Calculated properties

Hf-Mn-Ga compound Hf2MnGa2 (space group C2/m)
functional: r2SCAN
remark: With all its spins parallel, the crystal lies 73 meV per spin above this order in r2SCAN, which is far more than in the model. So its spins don't follow the model, and none of these values can be relied on
average spin moment ms per Mn site including the moments it induces: 3.38 μ_B